Computed values

DFT (r2SCAN) run on SrPdZn4 in Pmma finished: worst-axis resistivity scaling figure of merit ρ0 × λ = 25.2 ×10⁻¹⁶ Ω m²
DFT (r2SCAN) run on IrNi₂Sc₃ in P3̄m1, No. 164 finished: worst-axis resistivity scaling figure of merit ρ0 × λ = 12.5 ×10⁻¹⁶ Ω m², transport spin polarisation = -5 %
DFT (r2SCAN) run on La4Ag3Au in P4/mmm finished: worst-axis resistivity scaling figure of merit ρ0 × λ = 16.8 ×10⁻¹⁶ Ω m²
DFT (r2SCAN) run on CoAuSe2 in R-3m finished: worst-axis resistivity scaling figure of merit ρ0 × λ = 719 ×10⁻¹⁶ Ω m²
DFT (r2SCAN) run on Au₆MgSb in P4/mmm, No. 123 finished: worst-axis resistivity scaling figure of merit ρ0 × λ = 16.7 ×10⁻¹⁶ Ω m²
DFT (r2SCAN) run on RhNi₈Y₃ in R3̄m, No. 166 finished: worst-axis resistivity scaling figure of merit ρ0 × λ = 19.2 ×10⁻¹⁶ Ω m², transport spin polarisation = -3 %
DFT (r2SCAN) run on Hf3RuCu2 in P4/mmm finished: worst-axis resistivity scaling figure of merit ρ0 × λ = 44.7 ×10⁻¹⁶ Ω m²
DFT (r2SCAN) run on Ga₃Nb₂Ti₄C₃ in C2/c, No. 15 finished: worst-axis resistivity scaling figure of merit ρ0 × λ = 25.0 ×10⁻¹⁶ Ω m²
DFT (r2SCAN) run on SnZn₂Rh₄Mg in P4/mmm, No. 123 finished: worst-axis resistivity scaling figure of merit ρ0 × λ = 14.4 ×10⁻¹⁶ Ω m²
DFT (r2SCAN) run on PdPt3Ga2 in Pmc21 finished: worst-axis resistivity scaling figure of merit ρ0 × λ = 21.8 ×10⁻¹⁶ Ω m²
DFT (r2SCAN) run on Y4Ge3Si in Pmm2 finished: worst-axis resistivity scaling figure of merit ρ0 × λ = 76.4 ×10⁻¹⁶ Ω m²
DFT (r2SCAN) run on Au₃PdTi₈ in P4/mmm, No. 123 finished: worst-axis resistivity scaling figure of merit ρ0 × λ = 27.4 ×10⁻¹⁶ Ω m²
r2SCAN+rVV10 run on Sn₃CrSe₆ in R3, No. 146 finished: worst-axis resistivity scaling figure of merit ρ0 × λ = 118 ×10⁻¹⁶ Ω m², transport spin polarisation = -9 %
DFT (r2SCAN) run on Y2Ga3Ge in Pmm2 finished: worst-axis resistivity scaling figure of merit ρ0 × λ = 26.0 ×10⁻¹⁶ Ω m²
DFT (r2SCAN) run on InCo₂Np₂ in P4/mbm, No. 127 finished: worst-axis resistivity scaling figure of merit ρ0 × λ = 19.1 ×10⁻¹⁶ Ω m², transport spin polarisation = -44 %
DFT (r2SCAN) run on Al₃Ru in Cmcm, No. 63 finished: worst-axis resistivity scaling figure of merit ρ0 × λ = 33.1 ×10⁻¹⁶ Ω m²